Computed values

formula  symmetry  functional  result
YTlS2  R-3m  r²SCAN  unit cell volume (hexagonal axes, Z = 3) 314.8 Å³
BaSrTi2O6  R3m  PET-OMAD-S (machine-learned potential)  unit cell volume (hexagonal axes, 30 atoms) 368.7 Å³
YSc2In3Te6  C2/m  r²SCAN  unit-cell volume (24 atoms) 767.4 Å³
In5PAs4  I-4m2  PBEsol  volume of the conventional unit cell 552.4 Å³; number of formula units Z 2
L10 IrMn  P4/mmm  LDA  cell volume 24.51 Å³; number of formula units Z 1
Li2TiB4  R-3m  r²SCAN  volume of the conventional unit cell (hexagonal axes, 21 atoms) 217.6 Å³; volume per atom 10.36 Å³
NbVSn2O8  Immm  PBEsol  unit cell volume (Z = 2) 278.6 Å³; volume per atom 11.61 Å³
LaAgMg5  P4/mmm  PET-OMAD-S (machine-learned potential)  conventional cell volume 174.4 Å³; number of formula units Z 1; volume per atom 24.91 Å³